Within LDA, fluorite-type CoSi$_{2}$ (+2% uniaxial strain along [110]) is found to have a min. optical phonon freq. at Γ (imag. as negative) of 325.5 cm-1. AgPN$_{2}$ (I$\bar{4}$2d) was studied in PET-MAD-S 1.6 (machine-learned potential), where its min. optical phonon freq. at Γ (imag. as negative) equals 85.37 cm-1. Within r2SCAN, L12 PtCu$_{3}$ (+0.75% biaxial strain in the (111) plane) is found to have a min. optical phonon freq. at Γ (imag. as negative) of 133.9 cm-1. Within LDA, Janus SnSSe (P3m1) (+3% biaxial strain in the (0001) plane, other dimensions held) is found to have a min. optical phonon freq. at Γ (imag. as negative) of 143.4 cm-1. zincblende AlP (F$\bar{4}$3m) (-0.8% biaxial strain in the (110) plane) was studied in LDA, where its min. optical phonon freq. at Γ (imag. as negative) equals 448.8 cm-1. KN$_{3}$ (R$\bar{3}$m) was studied in SevenNet-l3i5 (machine-learned potential), where its min. optical phonon freq. at Γ (imag. as negative) equals 112.2 cm-1. Within PBE, A15 Nb$_{3}$Sb is found to have a min. optical phonon freq. at Γ (imag. as negative) of 104.4 cm-1. GaAl$_{2}$As$_{3}$ (P3m1) was studied in PBEsol, where its min. optical phonon freq. at Γ (imag. as negative) equals 60.22 cm-1, its average κ$_{L}$ at room temperature equals 37.28 W m-1 K-1, its 300 K lattice thermal conductivity (LTC) transverse to the c axis equals 40.22 W m-1 K-1, its lattice thermal conductivity parallel to c (300 K) equals 31.41 W m-1 K-1 and its isotropic average of the lattice thermal conductivity tensor at room temperature in the absence of isotopic disorder equals 37.62 W m-1 K-1. Within PBEsol, TiTaSi$_{2}$ (P4/mmm) is found to have a min. optical phonon freq. at Γ (imag. as negative) of 76.50 cm-1, a basal-plane ρ$_{e}$-ph at room temperature of 47.57 μΩ-cm, a ρ$_{c}$ (phonon-limited, 300 K) of 42.18 μΩ-cm, a λ$_{ep}$ of 0.772 and a mean free path l$_{e}$ of conduction electrons at room temperature of 2.693 nm. Within PBEsol, beta-tin Si (I4$_{1}$/amd) is found to have a min. optical phonon freq. at Γ (imag. as negative) of 119.1 cm-1. Nowotny–Juza LiZnP was studied in PBEsol, where its min. optical phonon freq. at Γ (imag. as negative) equals 236.9 cm-1, its average κ$_{L}$ at room temperature equals 10.27 W m-1 K-1 and its isotropic average of the lattice thermal conductivity tensor at room temperature in the absence of isotopic disorder equals 10.49 W m-1 K-1. Heusler YCu2In (Fm-3m) was studied in LDA, where its min. optical phonon freq. at Γ (imag. as negative) equals 112.0 cm-1.